α-KHF2 in I4/mcm, tetragonal
functional: r²SCAN
energy above hull: 0.0 meV/atom
cohesive energy: 3.66 eV/atom
density: 2.45 g/cm³
measured: density 2.37 g/cm³ (α, relative density)

Mg2Al3MoS8 in R-3m, rhombohedral
functional: r²SCAN
formation energy: -1.27 eV per atom

Ba2MoF8 in C2/m, monoclinic
functional: r²SCAN+U
density: 4.31 g/cm³

BiMoO3 in R3c, rhombohedral
functional: r²SCAN+rVV10
formation energy: -1.52 eV per atom

SrFe(SeO4)2 in P-1, triclinic
functional: HSE
calculated least direct gap: 2.85 eV

PbSn3Se4 in Cmmm
functional: LDA
remark: doubtful: it includes the strain energy of another functional's geometry
formation energy: -0.44 eV per atom

Ga(NO2)(NO3)4 in I-4, tetragonal
functional: r²SCAN+rVV10
electrons per atom (filled shells, O 2p): 4.3
band centre from the valence band top (filled shells, O 2p): -3.47 eV

Ag2InGaTe4 in I-4, tetragonal
functional: r²SCAN + spin-orbit coupling
remark: The undoped crystal's own electrons and holes change the coefficient by 10 μV/K or more up to 10¹⁸ per cm³ at 600 K and up to 10¹⁹ at 900 K, and the second set's often at heavier doping and lower temperature too. Those values hang on the gap, and on giving electrons and holes the same relaxation time. r2SCAN usually makes a gap too narrow. HSE06 gives these bands a gap of 0.93 eV
undoped carriers of each sign (300 K): 7.3e+13 per cm³
undoped carriers of each sign (600 K): 4.4e+16 per cm³
undoped carriers of each sign (900 K): 5.4e+17 per cm³